Within r²SCAN, the (010) facet of monoclinic Cs3Yb(SO4)3 in Cc (terminated by CsO over Cs, from the bulk band edges) is found to have a surface ionization energy of 6.06 eV.

Within r²SCAN, orthorhombic Eu(SeO3)Cl in Pnma is found to have a shear modulus of 16.4 GPa, a Young's modulus of 43.1 GPa, a Poisson ratio of 0.31, a density of 4.49 g/cm³, a hydrostatic bulk modulus of 31.1 GPa and a universal anisotropy index of 8.0.

chalcopyrite InGaSb2 was studied in r2SCAN + SOC (remark: The undoped crystal's own electrons and holes change the coefficient by 10 μV/K or more up to 10¹⁸ per cm³ at 300 K, up to 10¹⁹ at 600 K and up to 10¹⁹ at 900 K, and the second set's often at heavier doping and lower temperature too. Those values, of which some even have their sign reversed, hang on the gap, and on giving electrons and holes the same relaxation time. r2SCAN usually makes a gap too narrow. HSE06 gives these bands a gap of 0.39 eV), where its undoped Seebeck coefficient (a, 300 K) equals -108 μV/K, its undoped Seebeck coefficient (a, 600 K) equals -91 μV/K, its undoped Seebeck coefficient (a, 900 K) equals -130 μV/K, its undoped Seebeck coefficient (c, 300 K) equals -108 μV/K, its undoped Seebeck coefficient (c, 600 K) equals -87 μV/K and its undoped Seebeck coefficient (c, 900 K) equals -109 μV/K.

monoclinic K3PrPm2O6 in C2/m was studied in r²SCAN, where its electrons per atom (filled shells, K 3p) equals 6.0, its band centre from the valence band top (filled shells, K 3p) equals -12.18 eV, its electrons per atom (filled shells, Pr 5d) equals 1.3, its band centre from the valence band top (filled shells, Pr 5d) equals -1.44 eV, its electrons per atom (filled shells, Pm 5d) equals 1.3 and its band centre from the valence band top (filled shells, Pm 5d) equals -1.43 eV.